Crystal & Symmetry & Functional & Result \\
\hline
Bi₃CdIO₅ & P2₁ & r²SCAN+D4 & min ω_opt(Γ) 28 cm^-1; maximum zone-center phonon frequency with LO-TO splitting 563 cm^-1; lowest principal value of static εr 15.28 \\
Na2LiPO4 & I-4 & r²SCAN+rVV10 & min ω_opt(Γ) 90 cm^-1; maximum zone-center phonon frequency with LO-TO splitting 1111 cm^-1 \\
CoNbPt₂ & I4/mmm & r²SCAN+rVV10 & min ω_opt(Γ) 119 cm^-1; frequency of the highest optical mode at q = 0 neglecting LO–TO splitting 219 cm^-1 \\
Na2AgAs & Cmcm & r²SCAN+rVV10 & min ω_opt(Γ) 64 cm^-1; maximum zone-center phonon frequency with LO-TO splitting 259 cm^-1 \\
Pb5Te3I4 & P-1 & r²SCAN+rVV10 & min ω_opt(Γ) 8 cm^-1; maximum zone-center phonon frequency with LO-TO splitting 136 cm^-1; mean wavenumber of the polar vibrational modes 14 cm^-1 \\
O-form O₅P₂ & - & r²SCAN+rVV10 & min ω_opt(Γ) 87 cm^-1; maximum zone-center phonon frequency with LO-TO splitting 1409 cm^-1 \\
Cl₉ScSn₃ & R3̄ & r²SCAN+rVV10 & min ω_opt(Γ) 30 cm^-1; maximum zone-center phonon frequency with LO-TO splitting 341 cm^-1; lowest principal value of static εr 8.06 \\
antiperovskite Fe₃NPt & - & DFT (r2SCAN) & min ω_opt(Γ) 145 cm^-1; frequency of the highest optical mode at q = 0 neglecting LO–TO splitting 673 cm^-1 \\
BrCl₃Pb & P2₁/m & r²SCAN+rVV10 & min ω_opt(Γ) 24 cm^-1; maximum zone-center phonon frequency with LO-TO splitting 332 cm^-1 \\
Al₂F₈Mg & C222 & r²SCAN+rVV10 & min ω_opt(Γ) -76 cm^-1; maximum zone-center phonon frequency with LO-TO splitting 774 cm^-1 \\
Cd2ZnTeO6 & P21/c & r²SCAN+rVV10 & min ω_opt(Γ) 76 cm^-1; maximum zone-center phonon frequency with LO-TO splitting 716 cm^-1 \\
Br₃Cl₅NaNb & P1 & r²SCAN+rVV10 & min ω_opt(Γ) 30 cm^-1; maximum zone-center phonon frequency with LO-TO splitting 383 cm^-1 \\
K₂NiS₂ & Immm & r²SCAN+rVV10 & min ω_opt(Γ) 91 cm^-1; maximum zone-center phonon frequency with LO-TO splitting 373 cm^-1 \\
Cr₃O₁₂RbTl₂ & C2/m & r²SCAN+rVV10 & min ω_opt(Γ) 12 cm^-1; maximum zone-center phonon frequency with LO-TO splitting 1032 cm^-1 \\
Ga3AsO6 & P-3 & r²SCAN+D4 & min ω_opt(Γ) 74 cm^-1; maximum zone-center phonon frequency with LO-TO splitting 785 cm^-1; lowest principal value of static εr 7.75 \\
Na₂O₅Si₂ & Ccc2 & r²SCAN+rVV10 & min ω_opt(Γ) 90 cm^-1; maximum zone-center phonon frequency with LO-TO splitting 1247 cm^-1 \\